Calculated properties

crystal  space group  system  method  remark  highest-frequency Γ mode without LO–TO splitting [cm^-1]
monoclinic RhCu4Al5  C2/m  -  PBEsol  without LO-TO splitting  377
MoCu4Al3  P4/mmm  on the lattice of MoRu4Al3  HSE06  without LO-TO splitting  321
tetragonal Pd3Au  I4/mmm  P = 4 GPa  EAM (force field)  without LO-TO splitting  200
orthorhombic MgYAl4  Immm  -  SevenNet-l3i5 (machine-learned potential)  without LO-TO splitting  345
tetragonal Co2NiAl  P4/mmm  -3% [110] uniaxial strain  PBEsol  without LO-TO splitting  395
ahlfeldite (NiSeO3·2H2O)  -  -  r²SCAN+U  without LO-TO splitting  3599
tetragonal Ta2W2Mo  I4mm  +2% [100] uniaxial strain  r2SCAN  without LO-TO splitting  247
orthorhombic C6H4Cl2N2NiS  Pmma  -  r²SCAN+rVV10  without LO-TO splitting  3228